DFT results

compound, space group, functional, result
gamma-titanium aluminide, P4/mmm, r²SCAN, conventional cell volume 32.11 Å³; number of atoms in the cell 2
As2TeO8, P21/c, HSE06, unit cell volume (Z = 2) 246.0 Å³
CaRh2Ga, P63/mmc, r²SCAN, unit cell volume (Z = 6) 416.4 Å³; volume per atom 17.35 Å³
CsTlZnF4, P21/m, r²SCAN, unit cell volume (14 atoms) 280.1 Å³
ZrRh4Pt7, P-1, r²SCAN, cell volume V (Z = 1) 181.8 Å³
Hf4AuCu, C2/m, MACE-MPA-0 (machine-learned potential), unit cell volume (Z = 2) 235.5 Å³; volume per atom 19.63 Å³
K3NaS2O8, P-3m1, r²SCAN, volume of the unit cell 202.3 Å³; number of formula units Z 1; volume per atom 14.45 Å³
L21 NbRu₂Al, -, r²SCAN, unit cell volume 233.2 Å³; number of atoms in the cell 16; volume per atom 14.58 Å³
cubic perovskite potassium nickel trifluoride, -, BLYP, volume of the conventional unit cell 68.85 Å³; number of formula units Z 1
diamond cubic Si, Fd-3m, PBE, unit cell volume 163.5 Å³; number of atoms in the cell 8
tetragonal TiPtFeAl, I4̄m2, PBEsol, conventional cell volume 108.0 Å³; number of atoms in the cell 8; volume per atom 13.50 Å³
tetragonal Th₅Pt₄Cd, P4/mbm, r²SCAN, unit cell volume 500.0 Å³; number of atoms in the cell 20; volume per atom 25.00 Å³
La2Rh4ZnAs3, P-4m2, r²SCAN, unit cell volume (10 atoms) 183.7 Å³
orthorhombic CoNi₂Si₆, Immm, PBEsol, unit cell volume 229.0 Å³; number of formula units Z 2
orthorhombic lead tin fluoride, Amm2, SevenNet-0 (machine-learned potential), volume of the conventional unit cell 218.4 Å³; number of formula units Z 2; volume per atom 18.20 Å³
TiNi, P4/nmm, PET-OMat-S (machine-learned potential), unit cell volume 54.32 Å³; number of formula units Z 2